Computed values

[hybrid DFT (HSE06)] ordered Hf₀.₅Zr₀.₅O₂ (Pc), defect pair of W at the Hf position and F at the O position, ordered alloy (remark: shallow levels aren't counted): maximum stable charge = 3 e
[hybrid DFT (HSE06)] cubic diamond (C), defect pair of the H interstitial and S on a lattice site (remark: shallow levels aren't counted): maximum stable charge = 1 e, most negative stable charge state = -1 e
[hybrid DFT (HSE06)] zinc-blende GaAs (F-43m), Be on Ga's site next to a vacancy of Ga (remark: Be_Ga–v_Ga(0) can rearrange into a lower defect; the host may rearrange around Be_Ga–v_Ga(0); Be_Ga–v_Ga can rearrange into a lower defect; shallow levels aren't counted): maximum stable charge = 0 e
[hybrid DFT (HSE06)] wurtzite ZnO (P63mc), Cu on Zn's site next to a vacancy of Zn (remark: shallow levels aren't counted): maximum stable charge = 1 e, most negative stable charge state = -2 e